Simulation summary

| Formula | Symmetry | Functional | Remark | Result |
|---|---|---|---|---|
| CoIr₂Ru₂ | Immm, #71 | r2SCAN | - | cell volume V (Z = 2) 133.3 Å³ |
| CsKLi2Sn2S4 | Cm | PBEsol | - | volume of the unit cell (20 atoms) 537.4 Å³; volume per atom 26.87 Å³ |
| AlBe₃Pd₄ | Im-3m, #229 | r2SCAN | - | cell volume V (16 atoms) 192.8 Å³ |
| Bi₂Si₂O₇ | C2/m, #12 | r2SCAN | - | unit-cell volume 305.9 Å³; number of atoms in the cell 22 |
| In3Ag5O4 | C2/m | PBE | - | cell volume V (Z = 2) 488.9 Å³ |
| Ag₃PdSr₄ | R-3m, #166 | PBEsol | - | conventional cell volume (hexagonal axes, Z = 3) 653.3 Å³; volume per atom 27.22 Å³ |
| In₂Cu₅ | Cccm, #66 | r2SCAN | - | cell volume (28 atoms) 405.6 Å³ |
| Ga₂In₂PSbAs₂ | C2, #5 | PBE | - | volume of the unit cell 435.3 Å³; number of formula units Z 2 |
| Sn₂PdBa | Pnma, #62 | r2SCAN | - | unit cell volume (16 atoms) 433.7 Å³ |
| Ba2SrCu3O6 | C2/m | HSE06 | - | cell volume V (24 atoms) 347.2 Å³ |
| tantalum(V) oxide (Ta₂O₅) | Pmmn, #59 | PBE | - | volume of the unit cell 198.0 Å³; number of atoms in the cell 14 |
| HfNi₆Ge₄ | P-6m2, #187 | PET-OMat-S (machine-learned potential) | - | unit cell volume 146.2 Å³; number of formula units Z 1 |
| HfZnO₃ | R3c, #161 | PBEsol | - | conventional cell volume (hexagonal axes) 344.1 Å³; number of formula units Z 6 |
| InCd₃Ir₂Sr₄ | Cm, #8 | PBEsol | - | unit cell volume (20 atoms) 550.4 Å³ |
| CoOsBa₂O₆ | Fm-3m, #225 | PBEsol | not the ground state | cell volume V (40 atoms) 506.5 Å³ |
| In₅Sb₃As₂ | I-4m2, #119 | r²SCAN+SOC | - | volume of the unit cell 649.8 Å³; number of formula units Z 2 |